Calculated properties

compound & functional & remark & Schottky barrier to the valence band [eV] \\
\hline
ZnZr/HfO$_{2}$ interface & r²SCAN with HSE06 band edges & a learned potential made the glass; doubtful & 4.248 \\
Ba$_{3}$Cr/HfO$_{2}$ interface & r²SCAN with HSE06 band edges & a learned potential made the glass; doubtful & 4.627 \\